r²SCAN + SOC run on Ag3 F7 Ti1 (R3m), p-type carriers (remark: The holes are so heavy that they may hop rather than move in bands, which the calculation assumes) finished: highest power factor over relaxation time (300 K) = 14 ×10¹⁰ W/(m K² s), highest power factor over relaxation time (600 K) = 14 ×10¹⁰ W/(m K² s), highest power factor over relaxation time (900 K) = 12 ×10¹⁰ W/(m K² s)
r²SCAN + SOC run on Bi2 Br1 O4 Tm1 (P4/mmm), p-type carriers finished: highest power factor over relaxation time (300 K) = 14 ×10¹⁰ W/(m K² s), highest power factor over relaxation time (600 K) = 39 ×10¹⁰ W/(m K² s), highest power factor over relaxation time (900 K) = 58 ×10¹⁰ W/(m K² s)
HSE06 + SOC run on F7 P1 Sr1 (P-1), p-type carriers finished: highest power factor over relaxation time (300 K) = 13 ×10¹⁰ W/(m K² s), highest power factor over relaxation time (600 K) = 13 ×10¹⁰ W/(m K² s), highest power factor over relaxation time (900 K) = 14 ×10¹⁰ W/(m K² s)
r²SCAN + SOC run on SrNb2O6 (C2/m), electrons finished: highest power factor over relaxation time (300 K) = 7.7 ×10¹⁰ W/(m K² s), highest power factor over relaxation time (600 K) = 23 ×10¹⁰ W/(m K² s), highest power factor over relaxation time (900 K) = 34 ×10¹⁰ W/(m K² s)